{"formula": "ordered PbS0.5Se0.5(11-20) surface", "sg": "R-3m, no. 166", "case": "slab thickness = 4.2 Å", "xc": "PBEsol", "mean distance to the nearest neighbour [Å]": 2.724, "distance between the film's outermost nuclei [Å]": 2.001, "shortest distance between two atoms [Å]": 2.692}
{"formula": "AlBN2", "sg": "P3m1, no. 156", "case": "-2.25% strain applied along the [1-100] axis", "xc": "HSE06@PBE", "calculated band gap [eV]": 5.40}
{"formula": "CsAgCd2P2", "sg": "C2/m", "xc": "HSE06", "calculated least direct gap [eV]": 0.71}
{"formula": "ordered Mg0.5Zn0.5Se", "sg": "P3m1, no. 156", "xc": "PET-MAD-S 1.6+D3(BJ) (machine-learned potential)", "bulk modulus [GPa]": 55}
{"formula": "W2TiB4", "sg": "Pmma, no. 51", "xc": "r2SCAN", "magnetic moment [μB/atom]": 0.00}
{"formula": "InLiSe2", "sg": "Pna21, no. 33", "xc": "r2SCAN+rVV10", "density [g/cm³]": 4.48, "energy above competing phases [meV/atom]": -54, "cohesive energy [eV/atom]": 3.44, "experiment": "density 4.47 g/cm³ (orthorhombic)"}
{"formula": "elpasolite YNaRb2F6", "sg": "Fm-3m, no. 225", "xc": "r2SCAN", "density [g/cm³]": 3.83, "energy above competing phases [meV/atom]": 3, "cohesive energy [eV/atom]": 4.78}
{"formula": "SnSi5", "sg": "I-4m2", "xc": "PBEsol", "shear modulus (Hill average) [GPa]": 50.99, "Young's modulus (Hill average) [GPa]": 126.6, "elastic constant C11 [GPa]": 158.1, "elastic constant C12 [GPa]": 31.57, "elastic constant C13 [GPa]": 55.73}